First-principles data

With r2SCAN+U, we obtain for molybdenum oxide (Mo3O8) (Cmmm) a cell volume of 295.0 Å³ and a number of atoms in the cell of 22.
With DFT-r2SCAN, we obtain for tin germanide (SnGe3) (R-3) a cell volume (hexagonal axes) of 567.8 Å³ and a number of formula units Z of 6.
Calculations on scandium niobium carbide (ScNb3C3) (Pm-3m) with DFT-r2SCAN yield a volume of the conventional unit cell of 89.81 Å³ and a number of atoms in the cell of 7.
With DFT-PBEsol, we obtain for Mn3Co2NiGe6 (Cmmm) a conventional cell volume of 334.5 Å³ and a number of formula units Z of 2.
Calculations on Bi4Se4TeS (C2/m) with r2SCAN+rVV10 yield a unit cell volume of 592.3 Å³, a number of atoms in the cell of 20 and a volume per atom of 29.61 Å³.
With r2SCAN+rVV10, we obtain for cesium lithium niobium telluride (Cs2LiNbTe4) (Fddd) a conventional cell volume (64 atoms) of 2596 Å³.
Calculations on lanthanum rhodium silicide (La3Rh3Si2) (Pnma) with DFT-r2SCAN yield a unit cell volume (32 atoms) of 696.3 Å³.
With HSEsol, we obtain for GaIn4As3P2 (R3m) a conventional cell volume (hexagonal axes) of 765.8 Å³, a number of formula units Z of 3 and a volume per atom of 25.53 Å³.
Calculations on barium cadmium silicide (Ba2CdSi2) (Immm) with r2SCAN+rVV10 yield a conventional cell volume (Z = 2) of 288.5 Å³ and a volume per atom of 28.85 Å³.
With DFT-PBE, we obtain for chalcopyrite magnesium silicon nitride (I-42d) a unit cell volume (Z = 4) of 173.7 Å³.
Calculations on potassium niobium vanadium oxide (K2NbVO6) (Amm2) with DFT-r2SCAN yield a unit cell volume (Z = 2) of 255.6 Å³.
Calculations on Ta2PbSiGe4 (P-42m) with DFT-PBE yield a unit-cell volume (8 atoms) of 213.7 Å³.
Calculations on lithium gallium aluminum selenide (Li2GaAlSe4) (I-4) with HSEsol yield a cell volume V of 365.9 Å³ and a number of atoms in the cell of 16.
With r2SCAN+rVV10, we obtain for Rb8I5Br3 (R-3m) a cell volume V (hexagonal axes) of 2179 Å³, a number of formula units Z of 3 and a volume per atom of 45.39 Å³.
With SevenNet-0 (machine-learned potential), we obtain for HfNiTi2Si4 (P4/mmm) (remark: doubtful: it relaxed to a cell whose proportions differ from the given one's by over 8%) a cell volume V of 114.0 Å³ and a number of atoms in the cell of 8.
With MACE-MPA-0 (machine-learned potential), we obtain for GeSi2N4 (P21/m) a volume of the unit cell (Z = 2) of 157.5 Å³.